Computed values

## SrBi2Ta2O9 (I4/mmm)
hybrid DFT (HSE06) results
clamped-ion dielectric permittivity ε(∞): 5.09
refractive index n: 2.26
optical birefringence: 0.094
reflectivity below the band gap: 0.149
electronic contribution to the polarizability: 25.9 Å³ per formula unit
expt.: SrBi2Ta2O9 (Cmc21): electronic permittivity 5.3, refractive index 2.25 (film, at 1064 nm)